First-principles data

ScHf2Fe (Cmcm); r²SCAN; average net Bader charge per Sc atom 1.31 e; average net Bader charge per Hf atom 0.41 e; average net Bader charge per Fe atom -2.13 e
Nb3SIBr6 (P3m1); r²SCAN+rVV10; average net Bader charge per Nb atom 1.51 e; average net Bader charge per S atom -0.88 e; average net Bader charge per I atom -0.46 e; average net Bader charge per Br atom -0.53 e
La4Ir2Au5 (P2/m); r²SCAN; average net Bader charge per La atom 1.60 e; average net Bader charge per Ir atom -1.15 e; average net Bader charge per Au atom -0.82 e
Ca2AgZn (P4/mmm); r²SCAN; average net Bader charge per Ca atom 1.31 e; average net Bader charge per Ag atom -1.39 e; average net Bader charge per Zn atom -1.24 e
Ca2AlMoO5 (Cc); r²SCAN+U; average net Bader charge per Ca atom 1.58 e; average net Bader charge per Al atom 2.55 e; average net Bader charge per Mo atom 1.92 e; average net Bader charge per O atom -1.52 e
TlAgPdBr5 (C2/c); r²SCAN+rVV10; average net Bader charge per Tl atom 0.71 e; average net Bader charge per Ag atom 0.56 e; average net Bader charge per Pd atom 0.62 e; average net Bader charge per Br atom -0.38 e
VRh4Pt3 (I4/mmm); r²SCAN; average net Bader charge per V atom 1.36 e; average net Bader charge per Rh atom -0.06 e; average net Bader charge per Pt atom -0.37 e
CaNiAg (Imma); r²SCAN; average net Bader charge per Ca atom 1.30 e; average net Bader charge per Ni atom -0.58 e; average net Bader charge per Ag atom -0.73 e